Simulation summary

Compound  System  Method  E(-/2-) - E<sub>VBM</sub> [eV]  E<sub>CBM</sub> - E(-/2-) [eV]
monoclinic yttrium niobate  V<sub>Nb</sub>  HSE06  2.45  2.79